PBEsol predicts that Cs₂AuF [Cmcm, No. 63] has a unit cell volume (16 atoms) of 525.9 Å³. r2SCAN gives potassium calcium carbonate fluoride [P-6m2, No. 187] a unit cell volume of 99.61 Å³ and a number of formula units Z of 1. PET-OMAD-S+D3(BJ) (machine-learned potential) gives Y2ScInN4 [P2/m] a cell volume V of 102.0 Å³ and a number of atoms in the cell of 8. r2SCAN+rVV10 predicts that Cu₂ZnSiSe₂S₂ [C2, No. 5] has a unit cell volume (Z = 2) of 307.5 Å³. SevenNet-0 (machine-learned potential) predicts that MgSc₂GeO₆ [R3, No. 146] has a volume of the conventional unit cell (hexagonal axes) of 328.5 Å³, a number of formula units Z of 3 and a volume per atom of 10.95 Å³. PET-OMat-S+D3(BJ) (machine-learned potential) predicts that Ba3ZnNi2O6 [C2] has a conventional cell volume (Z = 2) of 407.8 Å³ and a volume per atom of 16.99 Å³. PBEsol predicts that Ag₃In₂ [P-3m1, No. 164] has a volume of the conventional unit cell of 102.4 Å³, a number of atoms in the cell of 5 and a volume per atom of 20.48 Å³. r2SCAN predicts that Ti₂ZnSi [P4/mmm, No. 123] has a cell volume of 58.75 Å³ and a number of atoms in the cell of 4. PBEsol predicts that Ti7AlN2 [Fm-3m] has a unit-cell volume of 554.5 Å³ and a number of atoms in the cell of 40. LDA gives PdPbBr₆ [R-3m, No. 166] a unit cell volume (hexagonal axes) of 682.6 Å³ and a number of formula units Z of 3. LDA gives ZrNbC₂ [P4/mmm, No. 123] a volume of the conventional unit cell of 46.57 Å³ and a number of formula units Z of 1. AM05 gives Ga₅AlAs₆ [P3m1, No. 156] a unit cell volume of 277.9 Å³ and a number of formula units Z of 1. r2SCAN predicts that ZrNi₁₅In₄ [P4/mmm, No. 123] has a volume of the unit cell of 253.4 Å³ and a number of atoms in the cell of 20. HSEsol predicts that La₄Ti₃O₁₂ [R-3, No. 148] has a conventional cell volume (hexagonal axes) of 678.3 Å³, a number of formula units Z of 3 and a volume per atom of 11.90 Å³. r2SCAN gives BaGa [R-3m, No. 166] a unit cell volume (hexagonal axes) of 473.0 Å³ and a number of atoms in the cell of 12. PBE+D3(BJ) predicts that ScB₅N₆ [P-6m2, No. 187] has a volume of the unit cell of 122.6 Å³ and a number of formula units Z of 1.